r2SCAN meta-GGA predicts that In3ZnPt12 (space group P4/mmm, no. 123) has a plasma frequency ωp of 4.68 eV, an RMS Fermi velocity of 4.08 ×10⁵ m/s, a resistivity–mean free path product (ρλ) of 10.2 ×10⁻¹⁶ Ω m², a smallest principal plasma frequency of 4.18 eV, a Drude plasma energy (maximum over directions) of 4.91 eV and a ρ0λ along the best axis of 9.34 ×10⁻¹⁶ Ω m².